Computed values

amorphous Sb17Ge13Te59Se11 by r2SCAN+rVV10 (remark: a learned potential made the glass; this method failed its lab check; its conductivities tend to be low) → Allen–Feldman thermal conductivity κAF at T = 600 K 0.148 W/m·K
orthorhombic CuTa2O6 (space group Pmmm, No. 47) by DFT (r2SCAN) → heat of formation -2.57 eV atom⁻¹
ordered BaAu2Ga1.5Al0.5 (space group P-4m2, No. 115) by DFT (r2SCAN) → Ba 5d projected DOS at the Fermi level (states/eV per Ba atom) 0.63, Au 5d projected DOS at the Fermi level (states/eV per Au atom) 0.095, Ga 4s projected DOS at the Fermi level (states/eV per Ga atom) 0.041, Ga 4p projected DOS at the Fermi level (states/eV per Ga atom) 0.75, Al 3p projected DOS at the Fermi level (states/eV per Al atom) 0.61
MnAs2Te4 (space group C2/m, No. 12) by r2SCAN+rVV10 → mean Bader atomic volume of manganese 13.8 Å³, mean Bader atomic volume of arsenic 22.1 Å³, mean Bader atomic volume of tellurium 35.1 Å³
Co2Si(101) (Pnma)/LaScO3(100) (Pnma) interface by r2SCAN+rVV10 (remark: this method failed a lab check: work of separation) → W_sep 1.73 J/m²
TiPd2Au2 (space group P21/m, No. 11) by DFT (r2SCAN) → worst-axis ρ0λ 22.1 ×10⁻¹⁶ Ω m²
TiV5 (space group P2/m, No. 10) by hybrid DFT (HSE06) → volume per atom 13.7 Å3/atom
AgCuS (space group Pnma) by DFT (r2SCAN) → static εr 16.0